DFT results

Task: estimate the the study of a defect in DD-RSH-CAM (with r²SCAN+rVV10's lattice and size correction) result for Br(i) in orthorhombic Cd3TeS2 (Fdd2).
Answer: defect's donor level by DD-RSH-CAM, below the conduction-band bottom 0.47 eV, defect's acceptor level by DD-RSH-CAM, above the valence-band top 1.63 eV and defect's deepest level by DD-RSH-CAM, from the nearer band edge 0.47 eV